formula	symmetry	system	theory	remark	net spin moment [μ_B/atom]
epsilon-tricobalt nitride	-	-	DFT (LDA)	-	0.67
monoclinic V2GdO4	C2, #5	-	r²SCAN+U	-	0.00
tetragonal Cu2Ti4Ba	P4/nmm, #129	-	DFT (r2SCAN)	the magnetic order is undecided	0.04
trigonal AgCuTiF8	P3m1, #156	at 4 GPa	BEEF-vdW	doubtful	0.02
Cs2KMoOF5	I4mm	-	DFT (r2SCAN)	the magnetic order is undecided	0.00
monoclinic Mn6Zn3O16	P2_1, #4	-	r²SCAN+U	-	0.64
monoclinic NpBa3O6	C2/m, #12	-	r²SCAN+U	-	0.00
triclinic MgSi7P10	P1, #1	-	DFT (r2SCAN)	-	0.00